Computed values

At the r2SCAN+D3(BJ) level, a 2D slab of SrCaI₄ (#10) (1L) shows a cleavage energy of 0.2 J m⁻².
According to PET-OMAD-S+D3(BJ) (machine-learned potential), a 2D slab of GaS₂ (#2) (1L) has a cleavage energy of 0.5 J m⁻².
According to r2SCAN+D3(BJ), a 2D slab of CdAt₂ (#164) (3 layers thick) has a cleavage energy of 0.2 J m⁻².
According to rVV10, a 2D slab of ZrSnSe₄ (#36) (2 layers thick) has a cleavage energy of 0.4 J m⁻².
According to r2SCAN+D3(BJ), a 2D slab of ScSCl (#59) (1L) has a cleavage energy of 0.3 J m⁻².
According to r2SCAN+D3(BJ), a 2D slab of TaPtSe₅ (#63) (2 layers thick) has a cleavage energy of 0.4 J m⁻².
At the r2SCAN+D3(BJ) level, a 2D slab of WMoS₂Te₂ (#10) (1L) shows a cleavage energy of 0.5 J m⁻².
According to r2SCAN+D3(BJ), a 2D slab of Hf₂Ta₂S₃Se₅ (#6) (2 layers thick) has a cleavage energy of 0.4 J m⁻².